Calculated properties

With r2SCAN+rVV10, we obtain for orthorhombic Sr2AgSb (#38) a R at λ = 450 nm of 36 %, a R at λ = 550 nm of 33 %, a R at λ = 633 nm of 44 % and a R at λ = 650 nm of 45 %.

With DFT-r2SCAN, we obtain for monoclinic Sr2AgZnN (#11) a R at λ = 450 nm of 32 %, a R at λ = 550 nm of 33 %, a R at λ = 633 nm of 36 % and a R at λ = 650 nm of 40 %.

Calculations on monoclinic Y5TeSe5 (#12) with r2SCAN+rVV10 yield a R at λ = 450 nm of 16 %, a R at λ = 550 nm of 8 %, a R at λ = 633 nm of 11 % and a R at λ = 650 nm of 14 %.

Calculations on tetragonal Sr2NiCuN (#123) with DFT-r2SCAN yield a R at λ = 450 nm of 46 %, a R at λ = 550 nm of 44 %, a R at λ = 633 nm of 46 % and a R at λ = 650 nm of 46 %.

With DFT-r2SCAN, we obtain for CaPt2Sn2 (P21/m) a R at λ = 450 nm of 52 %, a R at λ = 550 nm of 64 %, a R at λ = 633 nm of 68 % and a R at λ = 650 nm of 68 %.

With DFT-r2SCAN, we obtain for tetragonal TiVCu (#129) a R at λ = 450 nm of 54 %, a R at λ = 550 nm of 57 %, a R at λ = 633 nm of 56 % and a R at λ = 650 nm of 55 %.

Calculations on Ba2Pt2Sn (Immm) with DFT-r2SCAN yield a R at λ = 450 nm of 46 %, a R at λ = 550 nm of 51 %, a R at λ = 633 nm of 52 % and a R at λ = 650 nm of 51 %.

Calculations on tetragonal RuAl8 (#139) with DFT-r2SCAN yield a R at λ = 450 nm of 65 %, a R at λ = 550 nm of 67 %, a R at λ = 633 nm of 71 % and a R at λ = 650 nm of 71 %.

Calculations on Nb2VB2 (P4/mbm) with DFT-r2SCAN yield a R at λ = 450 nm of 50 %, a R at λ = 550 nm of 53 %, a R at λ = 633 nm of 56 % and a R at λ = 650 nm of 55 %.

With DFT-r2SCAN, we obtain for Ca2Pd2GaAl (Ibam) a R at λ = 450 nm of 56 %, a R at λ = 550 nm of 69 %, a R at λ = 633 nm of 75 % and a R at λ = 650 nm of 75 %.

With DFT-r2SCAN, we obtain for tetragonal MgNiIr4Ga2 (#123) a R at λ = 450 nm of 54 %, a R at λ = 550 nm of 54 %, a R at λ = 633 nm of 53 % and a R at λ = 650 nm of 54 %.

Calculations on orthorhombic BiGaO4 (#65) with DFT-r2SCAN yield a R at λ = 450 nm of 20 %, a R at λ = 550 nm of 19 %, a R at λ = 633 nm of 20 % and a R at λ = 650 nm of 20 %.

With DFT-r2SCAN, we obtain for hexagonal Zr2WB6 (#191) a R at λ = 450 nm of 41 %, a R at λ = 550 nm of 51 %, a R at λ = 633 nm of 56 % and a R at λ = 650 nm of 58 %.

With DFT-r2SCAN, we obtain for monoclinic NiRu2Ir3 (#11) a R at λ = 450 nm of 74 %, a R at λ = 550 nm of 76 %, a R at λ = 633 nm of 77 % and a R at λ = 650 nm of 77 %.

With DFT-r2SCAN, we obtain for hexagonal Nb4C2AsP (#187) a R at λ = 450 nm of 47 %, a R at λ = 550 nm of 52 %, a R at λ = 633 nm of 54 % and a R at λ = 650 nm of 54 %.

Calculations on cubic Rb2MnI6 (#225) with r2SCAN+U+rVV10 yield a R at λ = 450 nm of 11 %, a R at λ = 550 nm of 8 %, a R at λ = 633 nm of 6 % and a R at λ = 650 nm of 5 %.

With DFT-r2SCAN, we obtain for tetragonal ScZrFe2 (#123) a R at λ = 450 nm of 47 %, a R at λ = 550 nm of 48 %, a R at λ = 633 nm of 46 % and a R at λ = 650 nm of 46 %.

Calculations on monoclinic Ti6C2ON3 (#12) with DFT-r2SCAN yield a R at λ = 450 nm of 21 %, a R at λ = 550 nm of 44 %, a R at λ = 633 nm of 64 % and a R at λ = 650 nm of 67 %.

Calculations on tetragonal Pd12Bi3Te (#123) with DFT-r2SCAN yield a R at λ = 450 nm of 62 %, a R at λ = 550 nm of 64 %, a R at λ = 633 nm of 66 % and a R at λ = 650 nm of 65 %.